| Formula | Space group | Theory | Result |
|---|---|---|---|
| Ag₂In₂TeSe₃ | C2, #5 | HSE06+D3 | unit cell volume 451.0 Å³; number of formula units Z 2; volume per atom 28.19 Å³ |
| Sr₆Bi₃I₂Br | C2/m, #12 | WC | unit-cell volume (24 atoms) 921.4 Å³; volume per atom 38.39 Å³ |
| TaSi₂C₃ | P3m1, #156 | PET-OMat-S (machine-learned potential) | unit cell volume 70.47 Å³; number of formula units Z 1 |
| TbTe₃ | Cmcm, #63 | rev-vdW-DF2 | conventional cell volume 478.7 Å³; number of formula units Z 4 |
| Mg3Cd | P63/mmc | LDA | unit-cell volume (8 atoms) 161.5 Å³ |
| RbCsMgBr₄ | I4mm, #107 | PBEsol | conventional cell volume (14 atoms) 485.8 Å³; volume per atom 34.70 Å³ |
| ZnGeN₂ | R3m, #160 | PET-MAD-S 1.6+D3(BJ) (machine-learned potential) | unit cell volume (hexagonal axes) 136.7 Å³; number of atoms in the cell 12 |
| YCuZn | Pnma, #62 | r2SCAN | unit cell volume 222.5 Å³; number of atoms in the cell 12 |
| BeThF6 | I-4 | PBE0 | unit cell volume (16 atoms) 248.6 Å³ |
| NbRh₂Al | P4/mmm, #123 | PBEsol | unit cell volume (Z = 1) 56.89 Å³ |
| Be₂VN₃ | P1, #1 | r2SCAN | unit cell volume 259.8 Å³; number of formula units Z 5 |
| ScSe | F-43m, #216 | LDA | volume of the unit cell (8 atoms) 205.9 Å³ |